{"formula": "OsSb2Sc6", "sg": "No. 189", "case": "element: Os", "xc": "r²SCAN, harmonic", "RMS displacement of Os along one axis at 298 K (r2SCAN) [angstrom]": 0.117}